DFT results

C8H5F (space group P21, no. 4) by r²SCAN+rVV10 => shear modulus 4.0 GPa, Young's modulus 10.7 GPa, Poisson ratio 0.33, density 1.40 g/cm³, hydrostatic bulk modulus 10.0 GPa, universal anisotropy index 2.5
Cr1 Fe2 Pt1 (space group P4/mmm, no. 123) by DFT-r2SCAN => shear modulus 108 GPa, Young's modulus 270 GPa, Poisson ratio 0.24, density 11.3 g/cm³, hydrostatic bulk modulus 176 GPa, universal anisotropy index 0.76
NiO2 (space group R-3m) by DFT-r2SCAN => shear modulus 44 GPa, Young's modulus 108 GPa
Cu1 Li1 O2 (space group P21/c, no. 14) by r²SCAN+U => shear modulus 60 GPa, Young's modulus 147 GPa
Hg7 Na2 (space group R-3m, no. 166), spin-paired calculation by DFT-r2SCAN => shear modulus 6.2 GPa, Young's modulus 17.2 GPa
As1 Ga2 Hf6 (space group P-62m, no. 189) by DFT-r2SCAN => shear modulus 77.1 GPa, Young's modulus 194 GPa, Poisson ratio 0.26, density 12.1 g/cm³, hydrostatic bulk modulus 135 GPa, universal anisotropy index 0.39
P2 Pu1 S6 (space group P42/m, no. 84) by r²SCAN+rVV10 => shear modulus 11.9 GPa, Young's modulus 30.6 GPa, Poisson ratio 0.28, density 3.64 g/cm³, hydrostatic bulk modulus 20.8 GPa, universal anisotropy index 2.9
Ag1 Bi1 S4 Sr2 (space group P2/m, no. 10) by r²SCAN+rVV10 => shear modulus 27.5 GPa, Young's modulus 71.8 GPa, Poisson ratio 0.31, density 5.23 g/cm³, hydrostatic bulk modulus 61.8 GPa, universal anisotropy index 0.33
C21H12 (space group R3c, no. 161) by r²SCAN+rVV10 => shear modulus 6.2 GPa, Young's modulus 16.0 GPa, Poisson ratio 0.29, density 1.51 g/cm³, hydrostatic bulk modulus 12.6 GPa, universal anisotropy index 2.3
Ba2 Br1 P7 (space group P21/m, no. 11) by r²SCAN+rVV10 => shear modulus 19.2 GPa, Young's modulus 48.6 GPa, Poisson ratio 0.27, density 3.70 g/cm³, hydrostatic bulk modulus 34.5 GPa, universal anisotropy index 0.18
Mg1 Ni1 O4 Si1 (space group Pnma, no. 62) by r²SCAN+U => shear modulus 79.3 GPa, Young's modulus 201 GPa, Poisson ratio 0.27, density 4.04 g/cm³, hydrostatic bulk modulus 141 GPa, universal anisotropy index 0.17
Ba1 Co1 Ga1 Zn2 (space group P4/mmm, no. 123) by DFT-r2SCAN => shear modulus 38.7 GPa, Young's modulus 96.4 GPa, Poisson ratio 0.25, density 6.28 g/cm³, hydrostatic bulk modulus 63.2 GPa, universal anisotropy index 2.3
Na2Mg(SO3)2·2H2O (space group P-1) by r²SCAN+rVV10 => shear modulus 18.0 GPa, Young's modulus 46.0 GPa, Poisson ratio 0.28, density 2.35 g/cm³, hydrostatic bulk modulus 25.0 GPa, universal anisotropy index 4.6
Sr3V2O8 (space group R-3m) by DFT-r2SCAN => shear modulus 39 GPa, Young's modulus 102 GPa
Sr2NiSi3 (space group P-62m) by DFT-r2SCAN => shear modulus 34 GPa, Young's modulus 86 GPa
O24 P6 Ti4 V1 (space group R-3, no. 148) by r²SCAN+U => shear modulus 61.8 GPa, Young's modulus 158 GPa, Poisson ratio 0.28, density 3.06 g/cm³, hydrostatic bulk modulus 112 GPa, universal anisotropy index 0.28
Ba3 F12 Y2 (space group P4/mbm, no. 127) by DFT-r2SCAN => shear modulus 22.9 GPa, Young's modulus 61.0 GPa, Poisson ratio 0.33, density 5.09 g/cm³, hydrostatic bulk modulus 60.4 GPa, universal anisotropy index 0.12
Cu1 Rh3 Y2 (space group R-3m, no. 166) by DFT-r2SCAN => shear modulus 49.6 GPa, Young's modulus 134 GPa, Poisson ratio 0.35, density 8.85 g/cm³, hydrostatic bulk modulus 148 GPa, universal anisotropy index 0.53
Co8 V1 (space group I4/mmm, no. 139) by DFT-r2SCAN => shear modulus 109 GPa, Young's modulus 277 GPa, Poisson ratio 0.27, density 8.74 g/cm³, hydrostatic bulk modulus 198 GPa, universal anisotropy index 1.4
Ga1 Pt2 Sr2 (space group Immm, no. 71) by DFT-r2SCAN => shear modulus 32.3 GPa, Young's modulus 83.9 GPa, Poisson ratio 0.30, density 8.90 g/cm³, hydrostatic bulk modulus 68.0 GPa, universal anisotropy index 0.38
Mn2TiO4 (space group Imma) by r²SCAN+U => shear modulus 54 GPa, Young's modulus 146 GPa
Ge4 Mg1 Pd3 Sr2 (space group P-4m2, no. 115) by DFT-r2SCAN => shear modulus 32.9 GPa, Young's modulus 87.0 GPa, Poisson ratio 0.32, density 6.58 g/cm³, hydrostatic bulk modulus 81.2 GPa, universal anisotropy index 0.43
Na2 O3 Zn2 (space group P43212, no. 96) by DFT-r2SCAN => shear modulus 32.8 GPa, Young's modulus 87.3 GPa, Poisson ratio 0.33, density 4.21 g/cm³, hydrostatic bulk modulus 86.9 GPa, universal anisotropy index 0.11
Ag2 Cu1 Y3 (space group P4/mmm, no. 123) by DFT-r2SCAN => shear modulus 32.1 GPa, Young's modulus 84.0 GPa, Poisson ratio 0.31, density 6.63 g/cm³, hydrostatic bulk modulus 73.1 GPa, universal anisotropy index 0.05